Calculated properties

Within r2SCAN+rVV10, TaWSe4 [P-6m2, no. 187] is found to have an electrons per atom (filled shells, Ta 5d) of 3.9, an electrons per atom (filled shells, W 5d) of 5.0, a band centre from the Fermi level (filled shells, W 5d) of -3.07 eV, an electrons per atom (filled shells, Se 4p) of 4.3 and a band centre from the Fermi level (filled shells, Se 4p) of -3.41 eV.
Au4SnGe2 [C2/m, no. 12] was studied in r2SCAN, where its electrons per atom (filled shells, Au 5d) equals 9.6, its band centre from the Fermi level (filled shells, Au 5d) equals -4.83 eV, its electrons per atom (filled shells, Sn 5s) equals 1.7, its band centre from the Fermi level (filled shells, Sn 5s) equals -6.97 eV, its electrons per atom (filled shells, Sn 5p) equals 2.5 and its band centre from the Fermi level (filled shells, Sn 5p) equals -3.41 eV.
MgHgI3 [C2/m, no. 12] was studied in r2SCAN+rVV10, where its electrons per atom (filled shells, Hg 5d) equals 10, its band centre from the valence band top (filled shells, Hg 5d) equals -6.06 eV, its electrons per atom (filled shells, I 5p) equals 5.6 and its band centre from the valence band top (filled shells, I 5p) equals -1.89 eV.
Within r2SCAN+rVV10, C18H18OSi [P21, no. 4] is found to have an electrons per atom (filled shells, O 2p) of 4.2 and a band centre from the valence band top (filled shells, O 2p) of -4.49 eV.
TlZnBe3F9 [P-6c2, no. 188] was studied in r2SCAN, where its electrons per atom (filled shells, Tl 6s) equals 1.9, its band centre from the valence band top (filled shells, Tl 6s) equals -1.17 eV, its electrons per atom (filled shells, Tl 6p) equals 0.3, its band centre from the valence band top (filled shells, Tl 6p) equals -2.99 eV, its electrons per atom (filled shells, Zn 3d) equals 10 and its band centre from the valence band top (filled shells, Zn 3d) equals -2.73 eV.
Within r2SCAN+rVV10, TlBiI4 [C2/c, no. 15] is found to have an electrons per atom (filled shells, I 5p) of 5.2 and a band centre from the valence band top (filled shells, I 5p) of -1.69 eV.
Within r2SCAN, CaCoIrGe2 [I-4m2, no. 119] is found to have an electrons per atom (filled shells, Ge 4p) of 3.2 and a band centre from the Fermi level (filled shells, Ge 4p) of -3.80 eV.
RhCuZnGa [Pmmm, no. 47] was studied in r2SCAN, where its electrons per atom (filled shells, Rh 4d) equals 8.6, its band centre from the Fermi level (filled shells, Rh 4d) equals -2.86 eV, its electrons per atom (filled shells, Cu 3d) equals 9.7, its band centre from the Fermi level (filled shells, Cu 3d) equals -3.56 eV, its electrons per atom (filled shells, Zn 3d) equals 10 and its band centre from the Fermi level (filled shells, Zn 3d) equals -7.83 eV.
Within r2SCAN+rVV10, K2PbSnBr6 [R3, no. 146] is found to have an electrons per atom (filled shells, K 3p) of 6.0, a band centre from the valence band top (filled shells, K 3p) of -13.29 eV, an electrons per atom (filled shells, Pb 6s) of 2.0, a band centre from the valence band top (filled shells, Pb 6s) of -7.37 eV, an electrons per atom (filled shells, Pb 6p) of 1.4 and an electrons per atom (filled shells, Sn 5s) of 1.9.
rutile titanium(IV) oxide was studied in r2SCAN, where its electrons per atom (filled shells, Ti 3d) equals 1.9, its band centre from the valence band top (filled shells, Ti 3d) equals -3.70 eV, its electrons per atom (filled shells, O 2p) equals 4.9 and its band centre from the valence band top (filled shells, O 2p) equals -2.84 eV.
Within r2SCAN, ZnCm2TiO6 [P21/c] is found to have an electrons per atom (filled shells, Ti 3d) of 1.9, a band centre from the valence band top (filled shells, Ti 3d) of -3.44 eV, an electrons per atom (filled shells, O 2p) of 4.9 and a band centre from the valence band top (filled shells, O 2p) of -2.58 eV.
Y3ZnGa3 [C2/m, no. 12] was studied in r2SCAN, where its electrons per atom (filled shells, Y 4d) equals 2.0, its band centre from the Fermi level (filled shells, Y 4d) equals -1.78 eV, its electrons per atom (filled shells, Zn 3d) equals 9.9, its band centre from the Fermi level (filled shells, Zn 3d) equals -7.44 eV, its electrons per atom (filled shells, Ga 4s) equals 1.2 and its band centre from the Fermi level (filled shells, Ga 4s) equals -6.39 eV.
Within r2SCAN+U, Cs2NaUBr6 [Fm-3m, no. 225] is found to have an electrons per atom (filled shells, Cs 5p) of 6.0, a band centre from the valence band top (filled shells, Cs 5p) of -9.16 eV, an electrons per atom (filled shells, U 6d) of 1.8, an electrons per atom (filled shells, U 5f) of 3.2, a band centre from the valence band top (filled shells, U 5f) of -0.13 eV and an electrons per atom (filled shells, Br 4p) of 5.5.
Within r2SCAN+U, Cu3MnV4O14 [P1, no. 1] is found to have an electrons per atom (filled shells, O 2p) of 4.9 and a band centre from the valence band top (filled shells, O 2p) of -3.76 eV.
La4Mg5 [I4/mmm, no. 139] was studied in r2SCAN, where its electrons per atom (filled shells, La 5d) equals 2.7, its band centre from the Fermi level (filled shells, La 5d) equals -1.12 eV, its electrons per atom (filled shells, La 4f) equals 0.1 and its band centre from the Fermi level (filled shells, La 4f) equals -0.65 eV.
Within r2SCAN, LaTc4Ge2 [Cmmm, no. 65] is found to have an electrons per atom (filled shells, Ge 4s) of 1.3, a band centre from the Fermi level (filled shells, Ge 4s) of -8.93 eV, an electrons per atom (filled shells, Ge 4p) of 2.9 and a band centre from the Fermi level (filled shells, Ge 4p) of -3.00 eV.
PuIn3 [Pm-3m, no. 221] was studied in r2SCAN, where its electrons per atom (filled shells, Pu 6d) equals 2.7, its band centre from the Fermi level (filled shells, Pu 6d) equals -2.52 eV, its electrons per atom (filled shells, Pu 5f) equals 5.5, its band centre from the Fermi level (filled shells, Pu 5f) equals -0.66 eV, its electrons per atom (filled shells, In 5s) equals 1.0 and its band centre from the Fermi level (filled shells, In 5s) equals -5.21 eV.
K2ScSi4O10F [I4/m] was studied in r2SCAN, where its electrons per atom (filled shells, O 2p) equals 5.2, its band centre from the valence band top (filled shells, O 2p) equals -2.69 eV, its electrons per atom (filled shells, F 2p) equals 5.6 and its band centre from the valence band top (filled shells, F 2p) equals -3.38 eV.
Ni2PdSi [Cmcm, no. 63] was studied in r2SCAN, where its electrons per atom (filled shells, Ni 3d) equals 8.9, its band centre from the Fermi level (filled shells, Ni 3d) equals -1.89 eV, its electrons per atom (filled shells, Pd 4d) equals 9.3, its band centre from the Fermi level (filled shells, Pd 4d) equals -3.45 eV, its electrons per atom (filled shells, Si 3p) equals 3.0 and its band centre from the Fermi level (filled shells, Si 3p) equals -4.70 eV.
Within r2SCAN, Ag4F3 [Amm2, no. 38] is found to have an electrons per atom (filled shells, Ag 4d) of 9.8, a band centre from the Fermi level (filled shells, Ag 4d) of -3.09 eV, an electrons per atom (filled shells, F 2p) of 5.7 and a band centre from the Fermi level (filled shells, F 2p) of -4.24 eV.
Pd3ScS4 [Pm-3n, no. 223] was studied in r2SCAN, where its electrons per atom (filled shells, Pd 4d) equals 8.9, its band centre from the Fermi level (filled shells, Pd 4d) equals -3.56 eV, its electrons per atom (filled shells, Sc 3d) equals 1.5, its band centre from the Fermi level (filled shells, Sc 3d) equals -3.76 eV, its electrons per atom (filled shells, S 3p) equals 4.6 and its band centre from the Fermi level (filled shells, S 3p) equals -4.70 eV.
AgZr2S4 [Fd-3m, no. 227] was studied in r2SCAN, where its electrons per atom (filled shells, Ag 4d) equals 9.8, its band centre from the Fermi level (filled shells, Ag 4d) equals -4.64 eV, its electrons per atom (filled shells, Zr 4d) equals 2.7, its electrons per atom (filled shells, S 3p) equals 4.7 and its band centre from the Fermi level (filled shells, S 3p) equals -4.41 eV.
Sr2Ga5Ge [Cmcm, no. 63] was studied in r2SCAN, where its electrons per atom (filled shells, Ge 4p) equals 3.3 and its band centre from the Fermi level (filled shells, Ge 4p) equals -2.55 eV.
Tl3UCl6 [P21/c, no. 14] was studied in r2SCAN+U, where its electrons per atom (filled shells, Cl 3p) equals 5.4 and its band centre from the valence band top (filled shells, Cl 3p) equals -4.06 eV.
Within r2SCAN+U, Co2O3F [Cmce, no. 64] is found to have an electrons per atom (filled shells, Co 3d) of 6.8, a band centre from the valence band top (filled shells, Co 3d) of -5.01 eV, an electrons per atom (filled shells, O 2p) of 4.9, a band centre from the valence band top (filled shells, O 2p) of -3.49 eV, an electrons per atom (filled shells, F 2p) of 5.7 and a band centre from the valence band top (filled shells, F 2p) of -4.41 eV.
Within r2SCAN, Mg2Rh5SnB2 [P4/mbm] is found to have an electrons per atom (filled shells, Rh 4d) of 8.4, a band centre from the Fermi level (filled shells, Rh 4d) of -3.03 eV, an electrons per atom (filled shells, Sn 5s) of 1.3, a band centre from the Fermi level (filled shells, Sn 5s) of -8.85 eV, an electrons per atom (filled shells, Sn 5p) of 2.8 and a band centre from the Fermi level (filled shells, Sn 5p) of -4.28 eV.
Within r2SCAN, Y2Fe3Ge4 [Cmce, no. 64] is found to have an electrons per atom (filled shells, Ge 4p) of 3.0 and a band centre from the Fermi level (filled shells, Ge 4p) of -3.24 eV.
LaPt2ZnGa2 [P-3m1] was studied in r2SCAN, where its electrons per atom (filled shells, Zn 3d) equals 10, its band centre from the Fermi level (filled shells, Zn 3d) equals -7.75 eV, its electrons per atom (filled shells, Ga 4s) equals 1.3, its band centre from the Fermi level (filled shells, Ga 4s) equals -6.98 eV, its electrons per atom (filled shells, Ga 4p) equals 2.4 and its band centre from the Fermi level (filled shells, Ga 4p) equals -3.49 eV.
Y2Pt5Ga [I4mm, no. 107] was studied in r2SCAN, where its electrons per atom (filled shells, Ga 4p) equals 2.2 and its band centre from the Fermi level (filled shells, Ga 4p) equals -3.76 eV.
lambda-lanthanum orthoborate was studied in r2SCAN, where its electrons per atom (filled shells, La 5d) equals 1.0, its band centre from the valence band top (filled shells, La 5d) equals -2.64 eV, its electrons per atom (filled shells, La 4f) equals 0.2, its band centre from the valence band top (filled shells, La 4f) equals -1.62 eV, its electrons per atom (filled shells, B 2p) equals 1.0 and its band centre from the valence band top (filled shells, B 2p) equals -3.98 eV.
Within r2SCAN, SrAu3Al3 [Pmmn, no. 59] is found to have an electrons per atom (filled shells, Au 5d) of 9.6, a band centre from the Fermi level (filled shells, Au 5d) of -5.40 eV, an electrons per atom (filled shells, Al 3p) of 2.4 and a band centre from the Fermi level (filled shells, Al 3p) of -3.55 eV.
Within r2SCAN, Ba2Ir3ZnSn4 [P-4m2, no. 115] is found to have an electrons per atom (filled shells, Ba 5p) of 6.0, a band centre from the Fermi level (filled shells, Ba 5p) of -13.29 eV, an electrons per atom (filled shells, Ir 5d) of 8.3, a band centre from the Fermi level (filled shells, Ir 5d) of -2.18 eV, an electrons per atom (filled shells, Zn 3d) of 10 and a band centre from the Fermi level (filled shells, Zn 3d) of -7.63 eV.